Formula & Space group & Method & Calculated G0W0+SOC direct–fundamental gap difference [eV] \\
\hline
Bi4Ta2O11 & P-1 & G₀W₀@r2SCAN (with r2SCAN's spin-orbit coupling added) & 0.00 \\
pyrochlore yttrium hafnate & - & G₀W₀@r2SCAN (with r2SCAN's spin-orbit coupling added) & 0.00 \\